Computed values

Crystal & Symmetry & Method & Cell volume V (Z = 2) [Å³] \\
\hline
Ga2 Mg4 Pd1 & Cmmm & r2SCAN & 261.8 \\